DFT results

1. TaAl2 (Pnma, no. 62): the Boltzmann equation for a metal (r2SCAN, scaled by Ziman's formula, with PBEsol's spin-orbit correction) phonon-limited resistivity at 77 K from the Ziman formula (r2SCAN, including any spin-orbit correction) 3.89 uOhm cm